Computed values

formula  space group  functional  result
ScZrPSe  R3m  r²SCAN  EFG Vzz (Sc) 0.05 ×10²¹ V/m²; Sc quadrupolar asymmetry parameter ηQ 0.00; magnitude of e²qQ/h at the Sc site 0.260 MHz; Sc NQR frequency ν_NQR (highest line) 0.056 MHz; EFG Vzz (Zr) 0.22 ×10²¹ V/m²; Zr quadrupolar asymmetry parameter ηQ 0.00
La₂Pd₄GeAs₃  P4̄m2  r²SCAN  EFG Vzz (La) -2.14 ×10²¹ V/m²; La quadrupolar asymmetry parameter ηQ 0.20; magnitude of e²qQ/h at the La site 10.7 MHz; La NQR frequency ν_NQR (highest line) 2.28 MHz; EFG Vzz (Ge) -11.1 ×10²¹ V/m²; Ge quadrupolar asymmetry parameter ηQ 0.00
TlAgCo₂Br₆  C2/c  r²SCAN+U+rVV10  EFG Vzz (Tl) 6.28 ×10²¹ V/m²; Tl quadrupolar asymmetry parameter ηQ 0.15; EFG Vzz (Ag) 2.67 ×10²¹ V/m²; Ag quadrupolar asymmetry parameter ηQ 0.22; EFG Vzz (Co) -0.67 ×10²¹ V/m²; Co quadrupolar asymmetry parameter ηQ 0.46
Mg₈Pt₂Cu  Immm  r²SCAN  EFG Vzz (Cu) -1.81 ×10²¹ V/m²; Cu quadrupolar asymmetry parameter ηQ 0.90; magnitude of e²qQ/h at the Cu site 9.63 MHz; Cu NQR frequency ν_NQR (highest line) 5.43 MHz
Pb₂(PO₄)I  P2₁/c  r²SCAN  EFG Vzz (P) -0.97 ×10²¹ V/m²; P quadrupolar asymmetry parameter ηQ 0.51; EFG Vzz (I) 15.6 ×10²¹ V/m²; I quadrupolar asymmetry parameter ηQ 0.15; magnitude of e²qQ/h at the I site 260 MHz; I NQR frequency ν_NQR (highest line) 77.6 MHz
Cr(BF4)Cl  C2/m  r²SCAN+U+rVV10  EFG Vzz (Cr) -4.49 ×10²¹ V/m²; Cr quadrupolar asymmetry parameter ηQ 0.39; magnitude of e²qQ/h at the Cr site 16.3 MHz; Cr NQR frequency ν_NQR (highest line) 8.34 MHz; EFG Vzz (B) -0.67 ×10²¹ V/m²; B quadrupolar asymmetry parameter ηQ 0.91
KTcF₈  P4/nmm  r²SCAN  EFG Vzz (K) 1.27 ×10²¹ V/m²; K quadrupolar asymmetry parameter ηQ 0.00; magnitude of e²qQ/h at the K site 1.85 MHz; K NQR frequency ν_NQR (highest line) 0.924 MHz; EFG Vzz (Tc) 10.2 ×10²¹ V/m²; Tc quadrupolar asymmetry parameter ηQ 0.00
AcNpO₄  C2/c  r²SCAN+U  EFG Vzz (Ac) -17.2 ×10²¹ V/m²; Ac quadrupolar asymmetry parameter ηQ 0.13
CdHf(PO₄)₂  C2/m  r²SCAN  EFG Vzz (Cd) -18.3 ×10²¹ V/m²; Cd quadrupolar asymmetry parameter ηQ 0.36; EFG Vzz (Hf) -19.4 ×10²¹ V/m²; Hf quadrupolar asymmetry parameter ηQ 0.15; magnitude of e²qQ/h at the Hf site 1583 MHz; Hf NQR frequency ν_NQR (highest line) 338 MHz
Ra₂ScOsO₆  Fm3̄m  r²SCAN  EFG Vzz (O) 7.00 ×10²¹ V/m²; O quadrupolar asymmetry parameter ηQ 0.03; magnitude of e²qQ/h at the O site 4.33 MHz; O NQR frequency ν_NQR (highest line) 1.30 MHz
Mg₃RuPd₂Sn₃  P6̄2m  r²SCAN  EFG Vzz (Mg) 0.59 ×10²¹ V/m²; Mg quadrupolar asymmetry parameter ηQ 0.12; magnitude of e²qQ/h at the Mg site 2.83 MHz; Mg NQR frequency ν_NQR (highest line) 0.846 MHz; EFG Vzz (Ru) 10.7 ×10²¹ V/m²; Ru quadrupolar asymmetry parameter ηQ 0.00
KRaP  Pnma  r²SCAN+rVV10  EFG Vzz (P) 1.33 ×10²¹ V/m²; P quadrupolar asymmetry parameter ηQ 0.77
ScRhSb  Pnma  r²SCAN  EFG Vzz (Sb) 8.16 ×10²¹ V/m²; Sb quadrupolar asymmetry parameter ηQ 0.27; magnitude of e²qQ/h at the Sb site 107 MHz; Sb NQR frequency ν_NQR (highest line) 31.7 MHz
TlPuSn₂Br₈  P1̄  r²SCAN+U  EFG Vzz (Tl) -6.72 ×10²¹ V/m²; Tl quadrupolar asymmetry parameter ηQ 0.07; EFG Vzz (Sn) -11.2 ×10²¹ V/m²; Sn quadrupolar asymmetry parameter ηQ 0.19
Na₇NbP₄  Pmn2₁  r²SCAN  EFG Vzz (Nb) 0.81 ×10²¹ V/m²; Nb quadrupolar asymmetry parameter ηQ 0.36; magnitude of e²qQ/h at the Nb site 6.24 MHz; Nb NQR frequency ν_NQR (highest line) 1.03 MHz
Ca₃PdPt₆B₂  R3̄m  r²SCAN  EFG Vzz (Pd) -11.2 ×10²¹ V/m²; Pd quadrupolar asymmetry parameter ηQ 0.00; magnitude of e²qQ/h at the Pd site 179 MHz; Pd NQR frequency ν_NQR (highest line) 53.8 MHz; B quadrupolar asymmetry parameter ηQ 0.00
TiSn₂V₃(PO₄)₆  P1  r²SCAN+U  EFG Vzz (Ti) 1.37 ×10²¹ V/m²; Ti quadrupolar asymmetry parameter ηQ 0.62; magnitude of e²qQ/h at the Ti site 8.16 MHz; Ti NQR frequency ν_NQR (highest line) 1.68 MHz
ZrRuPdGa  I4̄m2  r²SCAN  EFG Vzz (Ga) 0.59 ×10²¹ V/m²; Ga quadrupolar asymmetry parameter ηQ 0.00; magnitude of e²qQ/h at the Ga site 2.46 MHz; Ga NQR frequency ν_NQR (highest line) 1.23 MHz
MgSiB  R3m  r²SCAN  EFG Vzz (B) 1.07 ×10²¹ V/m²; B quadrupolar asymmetry parameter ηQ 0.00; magnitude of e²qQ/h at the B site 1.05 MHz; B NQR frequency ν_NQR (highest line) 0.526 MHz
NiPdCu  I4mm  r²SCAN  EFG Vzz (Ni) -1.11 ×10²¹ V/m²; Ni quadrupolar asymmetry parameter ηQ 0.31; magnitude of e²qQ/h at the Ni site 4.35 MHz; Ni NQR frequency ν_NQR (highest line) 2.21 MHz; EFG Vzz (Pd) 1.90 ×10²¹ V/m²; Pd quadrupolar asymmetry parameter ηQ 0.11
ScZr₂AuN  P4/mmm  r²SCAN  EFG Vzz (Sc) -6.51 ×10²¹ V/m²; Sc quadrupolar asymmetry parameter ηQ 0.00; magnitude of e²qQ/h at the Sc site 34.6 MHz; Sc NQR frequency ν_NQR (highest line) 7.42 MHz; EFG Vzz (Zr) -14.7 ×10²¹ V/m²; Zr quadrupolar asymmetry parameter ηQ 0.28
Ce₃RuSn₆  Cmcm  r²SCAN  EFG Vzz (Ru) 4.73 ×10²¹ V/m²; Ru quadrupolar asymmetry parameter ηQ 0.23; magnitude of e²qQ/h at the Ru site 52.7 MHz; Ru NQR frequency ν_NQR (highest line) 15.6 MHz
In₂Ta₂NbSe₆  R32  r²SCAN  EFG Vzz (Se) 4.54 ×10²¹ V/m²; Se quadrupolar asymmetry parameter ηQ 0.52
DyAuIn  P6̄2m  r²SCAN  EFG Vzz (In) -6.58 ×10²¹ V/m²; In quadrupolar asymmetry parameter ηQ 0.47; magnitude of e²qQ/h at the In site 123 MHz; In NQR frequency ν_NQR (highest line) 20.1 MHz